Ca2(OH)4·3H2O (C2), compare: mixture by LDA against the same mixture => ΔE_LDA vs. competing-phase mixture 3 meV per atom
YAcPdSe2S (No. 63), compare: mixture by LDA against the same mixture => ΔE_LDA vs. competing-phase mixture -59 meV per atom
Ge2SiO6 (No. 5), compare: mixture by LDA against the same mixture => ΔE_LDA vs. competing-phase mixture 105 meV per atom
HfMo8Ga (R-3m), compare: mixture by LDA against the same mixture => ΔE_LDA vs. competing-phase mixture 63 meV per atom